Computed values

Task: estimate the Boltzmann equation in r2SCAN result for Ca1 La1 Mg1 O6 Ta1 (P2<sub>1</sub>) (temperature: 300).
Answer: isotropic average of the lattice thermal conductivity at 300 K at the r2SCAN level 3.57 W/m·K, minimum principal component of κ<sub>ph</sub>(300 K) from the BTE at the r²SCAN level 3.44 W/m·K, highest-to-lowest directional ratio of lattice thermal conductivity κ<sub>l</sub> at 300 K obtained by solving the BTE with r2SCAN force constants 1.12, mean relative spectral width of the phonon modes at 300 K from Boltzmann transport theory at the r²SCAN level 2.46 % and ratio of coherence conductivity κ<sub>c</sub> to total lattice thermal conductivity κ<sub>L</sub> at 300 K (BTE with the r2SCAN functional) 12.68 %

Task: estimate the Boltzmann equation in r2SCAN result for Be2 Ge1 S4 (I-42m) (temperature: 300).
Answer: isotropic average of the lattice thermal conductivity at 300 K at the r2SCAN level 24.7 W/m·K, minimum principal component of κ<sub>ph</sub>(300 K) from the BTE at the r²SCAN level 21.73 W/m·K, highest-to-lowest directional ratio of lattice thermal conductivity κ<sub>l</sub> at 300 K obtained by solving the BTE with r2SCAN force constants 1.42, mean relative spectral width of the phonon modes at 300 K from Boltzmann transport theory at the r²SCAN level 0.62 % and ratio of coherence conductivity κ<sub>c</sub> to total lattice thermal conductivity κ<sub>L</sub> at 300 K (BTE with the r2SCAN functional) 0.36 %

Task: estimate the Boltzmann equation in r2SCAN result for C3 N6 Sc2 (R-3c) (temperature: 300).
Answer: isotropic average of the lattice thermal conductivity at 300 K at the r2SCAN level 4.8 W/m·K, minimum principal component of κ<sub>ph</sub>(300 K) from the BTE at the r²SCAN level 4.11 W/m·K, highest-to-lowest directional ratio of lattice thermal conductivity κ<sub>l</sub> at 300 K obtained by solving the BTE with r2SCAN force constants 1.53, mean relative spectral width of the phonon modes at 300 K from Boltzmann transport theory at the r²SCAN level 2.14 % and ratio of coherence conductivity κ<sub>c</sub> to total lattice thermal conductivity κ<sub>L</sub> at 300 K (BTE with the r2SCAN functional) 9.92 %